formula, space group, case, method, remark, result, experiment
In4As3Sb, R3m, -0.5% equibiaxial strain in (0001), GGA-PBEsol, -, minimum optical phonon frequency ω_min at the Γ point (imaginary modes negative) 29.06 cm-1, -
Al2Ag2TeS3(0 0 1) surface, C2, "outermost layer S, subsurface Al and, on the other side, outermost layer Ag, subsurface Te", r²SCAN, -, average surface energy 0.38 J/m2; mean direction-averaged surface stress (tensile positive) 0.2 N/m, -
ZnInGaO4, R3m, V on Zn's site, HSE, further charges may be stable, "zero-phonon transition energy for electron capture by the q = +3 defect 1.60 eV; lattice relaxation energy for electron capture by the +3 charge state 1.08 eV; ⟨ħω⟩ (e⁻ capture, initial q = +3) 88 meV; lower bound on the electron–phonon coupling strength (Huang–Rhys S) for electron capture at defect charge +3 12.3; classical nonradiative multiphonon (NMP) barrier for electron capture in charge state +3 0.06 eV", -
Ir3Ge2P2, P2_1/c, -, r²SCAN, -, average interband ε₂ between 800 and 2500 nm 23, -
ZrSc2O(1 1 0) surface, Cmmm, "outermost layer Zr, subsurface Sc and, on the other side, outermost layer Sc, subsurface O", r²SCAN, -, average surface energy 1.69 J/m2; mean direction-averaged surface stress (tensile positive) 1.1 N/m, -
ScMgS2, R-3m, "S_i^{0}, cell size N_atoms = 28", r²SCAN, -, largest host-atom relaxation distance 0.627 Å, -
AlYAs2, I4/mcm, -, r2SCAN+rVV10, -, magnetic moment per atom 0.00 μB/atom, -
P2Se, P2_1/m, -, r2SCAN+rVV10 shifted to the HSE06 gap, -, real part of the refractive index for E ∥ b at 589 nm 3.20; index of refraction at 589 nm for light polarized 37° from the c-axis 3.57; refractive index at 589 nm for light polarized at 20° to a 4.30, -
SnS2 (tin disulfide), R-3m, -, HSE12s, -, calculated E_gap 2.42 eV, SnS2 (phase not stated): band gap = 2.18 eV (bulk)
RhRu2YB2, Cmmm, -, r²SCAN, -, atomic volume 13.1 Å3/atom, -
η-Ta2N3, -, -, r²SCAN, -, unscreened Drude plasma energy 2.66 eV; lowest principal unscreened plasma frequency 1.79 eV; lowest plasmon frequency 0.85 eV; width of the transparent region above the plasmon frequency 0.00 eV; solar-weighted absorptance of an optically thick sample 64 %; visible light transmittance of a 10 nm film 44 %, -
monoclinic ZrO2, P21/c, Si on Zr's site next to Ti on Zr's site, HSE, the host may rearrange around Si_Zr–Ti_Zr(+2), (2+/+) double donor level above the valence band 0.35 eV; (2+/+) double donor level below the conduction band 4.85 eV, -
In3RhIr2TiZr2, Amm2, -, rMS-RPBEl, -, calculated E_gap 0.00 eV, -
VScCl6, C2/c, -, r2SCAN+U+rVV10, -, effective hole mass for density of states calculations 15 m_0; valence-band effective DOS at 300 K 1.5e+21 per cm³; VB1–VB2 splitting in the spin channel of the VBM 0.02 eV, -
CaCoN, P42/mmc, at 600 K, r²SCAN, -, median mean free path of heat-carrying phonons 11 nm; median group speed of heat-conducting phonon modes 3.8 km s⁻¹; median relaxation time of heat-carrying phonons 3.1 ps, -
C22H14Br2N2, Pnc2, -, HSE, -, calculated E_gap 4.12 eV, -